crystal & space group & method & remark & result \\
\hline
hexagonal copper(I) hydride & P6$_{3}$mc & r²SCAN+D4 & - & unit cell volume 31.20 Å³; number of atoms in the cell 4; volume per atom 7.800 Å³ \\
orthorhombic IrY$_{2}$Si$_{3}$ & Fmmm & r2SCAN meta-GGA & - & conventional cell volume 930.2 Å³; number of formula units Z 8 \\
tetragonal CaHgC$_{4}$N$_{4}$S$_{4}$ & I$\bar{4}$ & r2SCAN meta-GGA & doubtful: two programs disagree under PBEsol & conventional cell volume (28 atoms) 565.8 Å³ \\
MgCd5Se6 & P3m1 & r2SCAN meta-GGA & - & unit cell volume (Z = 1) 341.3 Å³ \\
monoclinic Sc$_{4}$YLa$_{3}$O$_{12}$ & Pm & SevenNet-0 (machine-learned potential) & - & unit cell volume 266.8 Å³; number of atoms in the cell 20; volume per atom 13.34 Å³ \\
tetragonal PdBa$_{4}$P$_{2}$ & I$\bar{4}$2d & r²SCAN+rVV10 & - & cell volume V 915.6 Å³; number of atoms in the cell 28 \\
tetragonal Zn$_{2}$Pt$_{3}$Nb & P4/mmm & r²SCAN+SOC & - & unit-cell volume (6 atoms) 88.89 Å³ \\
α-elemental tin & Fd$\bar{3}$m & GFN1-xTB (tight binding) & - & conventional cell volume (8 atoms) 275.4 Å³ \\
trigonal PuCePBr$_{2}$ & P3m1 & r²SCAN+rVV10 & - & unit cell volume 146.2 Å³; number of formula units Z 1; volume per atom 29.24 Å³ \\
Zn2NF & Fd-3m & r2SCAN meta-GGA & - & cell volume V (Z = 16) 701.9 Å³; volume per atom 10.97 Å³ \\
HgS & P42/mnm & r²SCAN+D3(BJ)-ATM & - & cell volume V 215.9 Å³; number of atoms in the cell 8 \\
tetragonal PtNiHgO$_{4}$ & P4$_{1}$22 & r²SCAN+U & - & volume of the conventional unit cell 347.8 Å³; number of formula units Z 4 \\
2H-niobium(IV) selenide & - & vdW-DF3-opt2 & doubtful: a label or description may not fit the structure that was computed & unit-cell volume (6 atoms) 132.1 Å³ \\
hexagonal PbYNI$_{2}$ & P$\bar{6}$m2 & rVV10 & - & volume of the unit cell (Z = 1) 150.2 Å³ \\
hexagonal C$_{3}$Si$_{3}$N$_{8}$ & P$\bar{6}$ & HSE06 hybrid DFT & - & unit-cell volume 113.3 Å³; number of formula units Z 1 \\
NaRa2O6Br & Fm-3m & r2SCAN meta-GGA & - & unit cell volume 584.0 Å³; number of formula units Z 4 \\